Calculated properties

crystal  symmetry  theory  remark  result
antiperovskite SnCa₃O  Pm3̄m  HSE  -  magnetic moment 0.00 μB per formula unit
MnPaSi₂  P2₁/m  r²SCAN  -  magnetic moment 0.00 μB per formula unit
Cr5Si3  I4/mcm  revPBE+D3  -  net moment 0.00 μB/formula unit
Mn₂MgCu₂O₆  C2/m  r2SCAN+U  -  magnetic moment per formula unit 6.00 μB
Sr11CdSn12O24  Amm2  HSE06+D3  -  total magnetic moment per formula unit 0.00 μ_B
Ru₂FeSc₃Si₃  Amm2  GGA-PBEsol  -  total spin moment 0.34 μB/formula unit
Sc4H7  P-43m  r²SCAN  -  total magnetic moment 0.00 μB/formula unit
WVS2Se2  P-6m2  LDA  -  total spin moment 0.01 μB/formula unit
ZnHg₃Se₂Cl₄  Cmc2₁  r²SCAN  -  net moment per formula unit 0.00 μB
Pb3Zr2TiO9  P3m1  r²SCAN  -  net magnetic moment 0.00 μB/formula unit
NiMn₃Sc₂  C2/m  r²SCAN  -  total spin moment 0.00 μB per formula unit
MnUBa₂S₂O₄  I4/mmm  PBEsol+SOC  another spin order may be lower  total spin moment 4.97 μB per formula unit
InKSbH  P3m1  r²SCAN  -  magnetic moment per formula unit 0.00 μB
OsMnF₇  P3m1  r2SCAN+U  -  total magnetic moment per formula unit 2.00 μB
HfCr3N2  P4mm  r2SCAN+SOC  doubtful; another spin order may be lower  net moment 2.75 μB/formula unit
rhodonite (manganese(II) metasilicate)  P1̄  r2SCAN+U  the magnetic order is undecided  magnetic moment per formula unit 1.0 μB